{"compound": "La-Tl-Sn compound LaTl2Sn", "space_group": "P4/mmm, no. 123", "method": "r2SCAN", "states at the Fermi level [per eV per atom]": 0.61}
{"compound": "Sr-Mg-Cu compound Sr2Mg2Cu", "space_group": "C2/c, no. 15", "method": "r2SCAN", "states at the Fermi level [per eV per atom]": 0.69}
{"compound": "lanthanum vanadium platinum germanide La2VPt3Ge4", "space_group": "P-4m2, no. 115", "method": "r2SCAN", "states at the Fermi level [per eV per atom]": 0.27}
{"compound": "ZrInSn2", "space_group": "P4/mmm", "method": "r2SCAN", "states at the Fermi level [per eV per atom]": 0.52}
{"compound": "Sc-Mg-Rh-Pt compound Sc5Mg2RhPt2", "space_group": "P4/mbm, no. 127", "method": "r2SCAN", "states at the Fermi level [per eV per atom]": 0.69}
{"compound": "Mg5In2Ga", "space_group": "I4/mmm", "method": "r2SCAN", "states at the Fermi level [per eV per atom]": 0.33}
{"compound": "Ba2Pt3RuO12", "space_group": "R-3m", "method": "r2SCAN", "states at the Fermi level [per eV per atom]": 0.34}
{"compound": "NiAu3Zn", "space_group": "Cmcm", "method": "r2SCAN", "states at the Fermi level [per eV per atom]": 0.43}
{"compound": "Ru-Ga-Al compound Ru5GaAl6", "space_group": "Immm, no. 71", "method": "r2SCAN", "states at the Fermi level [per eV per atom]": 0.15}
{"compound": "lanthanum cobalt niobium nitride LaCoNb2N4", "space_group": "Cmcm, no. 63", "method": "r2SCAN", "states at the Fermi level [per eV per atom]": 0.17}
{"compound": "Ta4C2SbAs", "space_group": "P-6m2, no. 187", "method": "r2SCAN", "states at the Fermi level [per eV per atom]": 0.43}
{"compound": "vanadium platinum nitride V3PtN", "space_group": "C2/m, no. 12", "method": "r2SCAN", "states at the Fermi level [per eV per atom]": 0.76}
{"compound": "RhCuIn2", "space_group": "P4/mmm", "method": "r2SCAN", "states at the Fermi level [per eV per atom]": 0.36}